Computed values

LuAg6O8Cl (Fm-3m) by r2SCAN meta-GGA -> partial DOS of Ag 4d states at E_F per eV and Ag atom 0.63, partial DOS of Lu 5d states at E_F per eV and Lu atom 0.13, partial DOS of Lu 4f states at E_F per eV and Lu atom 0.022, partial DOS of Cl 3p states at E_F per eV and Cl atom 0.15, partial DOS of O 2p states at E_F per eV and O atom 0.56